Computed values

DD-r2SCANH gives AgSnGaF₆ (P312, trigonal) (at 20 gigapascals) a theoretical minimum direct band gap of 3.905 eV.